DFT results

ordered AlP0.6As0.4 [C2] by DFT (r2SCAN) -> directionally averaged hole effective mass (harmonic mean) 0.330 m0, G_Hill 49.38 GPa, isotropic Young's modulus in the Voigt–Reuss–Hill (VRH) scheme 124.1 GPa, Poisson's ratio νH in the Hill approximation 0.257, Vickers hardness predicted by an empirical model 7.456 GPa
ordered Cs0.5K0.5Li2As0.5P0.5 [Pmm2] by DFT (LDA) (remark: doubtful) -> directionally averaged hole effective mass (harmonic mean) 0.449 m0
PInO3 [Cmc21] by DFT (r2SCAN) (remark: doubtful) -> directionally averaged hole effective mass (harmonic mean) 2.227 m0
HgInN3O6 [R3] by hybrid DFT (HSE06) (remark: doubtful) -> directionally averaged hole effective mass (harmonic mean) 1.374 m0
CsRbMg2SbP [P-3m1] by SOGGA -> directionally averaged hole effective mass (harmonic mean) 0.275 m0
Be4SO3 [Amm2] by DFT (PBEsol) -> directionally averaged hole effective mass (harmonic mean) 0.503 m0, G_Hill 84.76 GPa, isotropic Young's modulus in the Voigt–Reuss–Hill (VRH) scheme 214.5 GPa, highest phonon frequency at q = 0 for the cell used in the calculation 901.2 cm^-1, mixing enthalpy with respect to P42/mnm BeO and P42/mnm BeS 233.5 meV/atom, Poisson's ratio νH in the Hill approximation 0.265
ordered OsSi0.5Ge0.5 [P2_1] by DFT (LDA) (remark: doubtful) -> directionally averaged hole effective mass (harmonic mean) 0.887 m0
potassium thallium iodide KTlI2 [R-3m] by DFT (r2SCAN) -> directionally averaged hole effective mass (harmonic mean) 1.080 m0
cesium yttrium cadmium bromide CsYCdBr6 [P312] by SOGGA (remark: doubtful) -> directionally averaged hole effective mass (harmonic mean) 4.603 m0
GeSi5 [P-3m1], under uniaxial strain of +2% in the [0001] direction by DFT (LDA) (remark: doubtful: the gap is so narrow that the bands may be inverted) -> directionally averaged hole effective mass (harmonic mean) 0.178 m0
ilmenite-type ZnGeO3, [0001]–[1-100] shear strain: +2.25% by hybrid DFT (HSE06) (remark: doubtful) -> directionally averaged hole effective mass (harmonic mean) 2.328 m0
rubidium sodium cadmium telluride RbNaCdTe2 [I-4m2] by EV93 -> directionally averaged hole effective mass (harmonic mean) 0.536 m0
CaCdC2N4 [R-3m], (1,1) superlattice by HLE17 -> directionally averaged hole effective mass (harmonic mean) 1.166 m0
BeZnSnGeP4 [Aem2] by DFT (r2SCAN) -> directionally averaged hole effective mass (harmonic mean) 0.239 m0, energy relative to the ordered I-4 structure 31.36 meV/atom
Ag3AsSe3 [R3c], biaxially strained by +0.75% in the (0001) plane by DFT (PBEsol) -> directionally averaged hole effective mass (harmonic mean) 0.345 m0, elastic strain energy 0.394 meV/atom, mean biaxial stress (tension positive) 0.404 GPa
CsKYInCl6 [R3] by DFT (LDA) (remark: doubtful) -> directionally averaged hole effective mass (harmonic mean) 1.054 m0
LaHBrI [P6_3mc] by r2SCAN+rVV10 -> directionally averaged hole effective mass (harmonic mean) 1.355 m0
ordered Na2Li2Hf0.5Zr0.5O4 [P-1] by DFT (r2SCAN) (remark: doubtful) -> directionally averaged hole effective mass (harmonic mean) 1.462 m0
ordered In0.5Ga0.5S0.5Se0.5 [Pmn2_1], biaxially strained by -2% in the (001) plane by DFT (r2SCAN) -> directionally averaged hole effective mass (harmonic mean) 0.614 m0, elastic strain energy 4.086 meV/atom, mean biaxial stress (tension positive) -1.253 GPa
lead cadmium telluride PbCd2Te3 [Pmn2_1] by DFT (r2SCAN) -> directionally averaged hole effective mass (harmonic mean) 0.456 m0
ordered ScTa0.5Nb0.5O4 [Pnc2] by DFT (r2SCAN) (remark: doubtful) -> directionally averaged hole effective mass (harmonic mean) 2.044 m0
InGaB2As4 [Amm2] by DFT (r2SCAN) (remark: doubtful: the gap is so narrow that the bands may be inverted) -> directionally averaged hole effective mass (harmonic mean) 0.135 m0
strontium molybdenum sulfide SrMoS4 [I4_1/amd], biaxially strained by +1.5% in the (001) plane by DFT (PBEsol) -> directionally averaged hole effective mass (harmonic mean) 1.825 m0, elastic strain energy 1.657 meV/atom, mean biaxial stress (tension positive) 0.749 GPa
CaLaZnSbO6 [Cm] by PBEsol+U (remark: doubtful) -> directionally averaged hole effective mass (harmonic mean) 2.036 m0
H4CrO2Br2 [C2/m] by DFT (PBEsol) (remark: doubtful) -> directionally averaged hole effective mass (harmonic mean) 3.034 m0
Ge2N2O [Cmc2_1], under uniaxial strain of +1% in the [010] direction by DFT (PBEsol) -> directionally averaged hole effective mass (harmonic mean) 1.420 m0, elastic strain energy 0.511 meV/atom, uniaxial stress (tension positive) 1.395 GPa
ordered Y2Ga0.5Al0.5N3 [C2/m], at the lattice parameters of Y4GaScN6 by DFT (PBEsol) -> directionally averaged hole effective mass (harmonic mean) 0.428 m0
cesium thallium magnesium antimonide CsTlMg2Sb2 [P-3m1] by TASK -> directionally averaged hole effective mass (harmonic mean) 0.545 m0
aluminum vanadium oxide AlVO4 [P2/c] by HLE17 (remark: doubtful) -> directionally averaged hole effective mass (harmonic mean) 1.227 m0
ordered Ga0.75Al0.125In0.125Se0.5S0.5 [Cm] by rev-vdW-DF2 -> directionally averaged hole effective mass (harmonic mean) 0.319 m0, mixing enthalpy with respect to P3m1 Ga3AlSe2S2 and P3m1 Ga3InSe2S2 -6.419 meV/atom
Sc4SeSTe4 [Pm] by rev-vdW-DF2 -> directionally averaged hole effective mass (harmonic mean) 0.243 m0
scandium tin tantalum oxide ScSn2TaO6 [Fm-3m] by DFT (PBEsol) -> directionally averaged hole effective mass (harmonic mean) 0.372 m0